First-principles data

At the r2SCAN+rVV10 level, a-Ga2O3–ZnO–MgO (46 mol% Ga2O3, 46.7 mol% ZnO, 7.3 mol% MgO) (remark: a learned potential made the glass) shows a S_vib(300 K) of 2.47 k_B per atom and a phonon zero-point energy of 67.5 meV atom⁻¹.

According to r2SCAN+rVV10, a-Ta2O5–HfO2–Al2O3 (30.2 mol% Ta2O5, 56.1 mol% HfO2, 13.7 mol% Al2O3) (remark: a learned potential made the glass) has a S_vib(300 K) of 2.32 k_B per atom and a phonon zero-point energy of 73.3 meV atom⁻¹.

According to r2SCAN+rVV10, amorphous As45Se35S20 (remark: a learned potential made the glass) has a S_vib(300 K) of 4.70 k_B per atom and a phonon zero-point energy of 30.1 meV atom⁻¹.

At the DFT (r2SCAN) level, Ni50Pd50 metallic glass (remark: a learned potential made the glass; some cells are partly ordered) shows a S_vib(300 K) of 4.26 k_B per atom and a phonon zero-point energy of 29.7 meV atom⁻¹.

At the r2SCAN+rVV10 level, a-Si85B15 (ρ = 2.456 g/cm³) (remark: a learned potential made the glass) shows a S_vib(300 K) of 2.33 k_B per atom and a phonon zero-point energy of 65.3 meV atom⁻¹.

At the r2SCAN+rVV10 level, a-HfO2-ZrO2 (molar ratio 88:12) (remark: a learned potential made the glass) shows a S_vib(300 K) of 2.42 k_B per atom and a phonon zero-point energy of 67.6 meV atom⁻¹.

According to r2SCAN+rVV10, a-Si0.5La0.39Zr0.11O1.31N0.33 (remark: a learned potential made the glass) has a S_vib(300 K) of 2.21 k_B per atom and a phonon zero-point energy of 81.6 meV atom⁻¹.

At the r2SCAN+rVV10 level, a-In11Sn7Te30Se52 (at.%) (remark: a learned potential made the glass) shows a S_vib(300 K) of 5.52 k_B per atom and a phonon zero-point energy of 21.1 meV atom⁻¹.

At the r2SCAN+rVV10 level, amorphous Si63Ca37 oxynitride with 52% N (remark: a learned potential made the glass) shows a S_vib(300 K) of 1.77 k_B per atom and a phonon zero-point energy of 92.9 meV atom⁻¹.

According to r2SCAN+rVV10, amorphous Si46S40Te14 (remark: a learned potential made the glass) has a S_vib(300 K) of 3.32 k_B per atom and a phonon zero-point energy of 50.7 meV atom⁻¹.

At the r2SCAN+rVV10 level, a-S40Se40As20 (remark: a learned potential made the glass) shows a S_vib(300 K) of 4.64 k_B per atom and a phonon zero-point energy of 32.5 meV atom⁻¹.

According to DFT (r2SCAN), Fe76B9P15 metallic glass (at.%) (remark: a learned potential made the glass) has a S_vib(300 K) of 3.15 k_B per atom and a phonon zero-point energy of 44.9 meV atom⁻¹.

According to r2SCAN+rVV10, a-TiO2–SiO2–La2O3 (67.4 mol% TiO2, 25.7 mol% SiO2, 7 mol% La2O3) (remark: a learned potential made the glass) has a S_vib(300 K) of 2.09 k_B per atom and a phonon zero-point energy of 79.7 meV atom⁻¹.

At the r2SCAN+rVV10 level, a-Si62C38 (ρ = 2.555 g/cm³) (remark: a learned potential made the glass) shows a S_vib(300 K) of 1.60 k_B per atom and a phonon zero-point energy of 86.5 meV atom⁻¹.

At the r2SCAN+rVV10 level, a-B54C46 (at.%, ρ = 1.868 g/cm³) (remark: a learned potential made the glass) shows a S_vib(300 K) of 0.915 k_B per atom and a phonon zero-point energy of 132 meV atom⁻¹.

At the r2SCAN+rVV10 level, a-Al2O3–SiO2–BaO (56.2 mol% Al2O3, 34.4 mol% SiO2, 9.4 mol% BaO) (remark: a learned potential made the glass) shows a S_vib(300 K) of 1.72 k_B per atom and a phonon zero-point energy of 92.4 meV atom⁻¹.